Computed values

Compound	Space group	Method	Energy of the nonpolar reference structure relative to the polar phase [meV atom⁻¹]
Cd4Te3S	Pmn21	r2SCAN+rVV10	128